Computed values

When the zinc beryllium sulfide ZnBe2S3 in Fdd2 is calculated with r²SCAN (remark: signs depend on the cell's orientation), the piezoelectric stress constant (e15) is 0.10 C/m², the piezoelectric stress constant (e24) is -0.07 C/m², the piezoelectric stress constant (e31) is 0.09 C/m², the piezoelectric stress constant (e32) is -0.09 C/m² and the piezoelectric stress constant (e33) is 0.01 C/m². We ran r²SCAN on anatase titanium dioxide in I41/amd and found that its √⟨u²⟩ per Cartesian component for Ti at 0 K is 0.041 Å and its √⟨u²⟩ per Cartesian component for O at 0 K is 0.057 Å. When AlS in P63/mmc is calculated with PET-OMat-S+D3(BJ) (machine-learned potential), the lowest optical phonon frequency at Γ (imaginary shown as negative) is 30.63 cm⁻¹. We ran r²SCAN on the Ca-Y-Rh compound CaY2Rh3 in P4/mmm and found that its ρλ figure of merit along the worst transport axis is 13.5 ×10⁻¹⁶ Ω m². We ran r2SCAN+rVV10 with HSE06 band edges on a Te-on-In antisite defect (Te(In)) in In2MoO4(TeO3)2 in P21/c (crystallographic site 4e at (0.18, 0.74, 0.13), synthesis conditions most favoring the defect) (remark: further charges may be stable) and found that its formation energy ΔEf with the Fermi level at the center of the bandgap is 0.59 eV. We ran PBEsol on the (105) surface of SrFe2Si2 in I4/mmm (no spin) and found that its workfunction is 3.20 eV. We ran r2SCAN+rVV10 with HSE06 band edges on the Sb2Te2Se/GeS vdW heterojunction and found that its conduction band lineup (Sb2Te2Se measured from GeS) is -1.33 eV. We ran HSE06 on BaSr2F8 in Immm and found that its calculated band gap in one spin channel is 10.01 eV. We ran r²SCAN on CaRhBi in Pnma and found that its ε′(633 nm) is 1.1 and its imaginary dielectric function ε2(633 nm) is 8.0. We ran r2SCAN with HSE06 band edges on H at an interstitial site (H(i)) in Sc4SeS5 in C2/m (in the growth environment that most promotes this defect) and found that its E_form at the VBM (q = +1) is -0.48 eV and its E_form at the VBM (q = 0) is 0.50 eV. We ran r2SCAN+rVV10 with HSE06 band edges on P-4m2 AlInAs2(112) [zincblende (110)] on P63/mmc WS2(0001) and found that its valence band lineup (AlInAs2 measured from WS2) is 0.104 eV and its conduction band lineup (AlInAs2 measured from WS2) is -0.00182 eV. When NbNiSi3 in Cmmm (-1.6% uniaxial strain along [001]) is calculated with SevenNet-l3i5 (machine-learned potential), the volume is 14.2 Å³/atom.